Computed values

| Formula | Space group | Case | Method | Remark | Result |
|---|---|---|---|---|---|
| RuAsTe | P21/c | at 600 K | r²SCAN | - | lattice thermal conductivity 9.0 W/(m K); isotopically pure lattice thermal conductivity 9.3 W/(m K); lattice thermal conductivity in 100 nm grains 6.1 W/(m K); lattice thermal diffusivity 4.4 mm²/s; isochoric heat capacity 2.04 MJ/(m³ K); heat capacity weighted anharmonic linewidth percent of frequency 0.54 |
| Yb$_5$Ru$_{19}$P$_{12}$ | #189 | - | r²SCAN | - | electrons per atom (filled shells, Yb 5d) 2.0; electrons per atom (filled shells, Yb 4f) 13.5; band centre from the Fermi level (filled shells, Yb 4f) -0.77 eV; electrons per atom (filled shells, Ru 4d) 7.4; band centre from the Fermi level (filled shells, Ru 4d) -2.64 eV; electrons per atom (filled shells, P 3p) 3.3 |
| ZrSiO$_4$ glass | - | Ag$_{i}$ | HSE | this method failed its lab check; a learned potential made the glass | standard deviation over sites of the transition level above valence band (+2/+1) 0.13 eV; standard deviation over sites of the transition level above valence band (+1/0) 0.43 eV; standard deviation over sites of the transition level above valence band (0/-1) 0.49 eV; standard deviation over sites of the transition level above valence band (+1/-1) 0.42 eV |
| film of V(110) on Sr-terminated SrZrO$_3$(101) | - | - | r2SCAN+rVV10 | - | spacing 2.35 Å |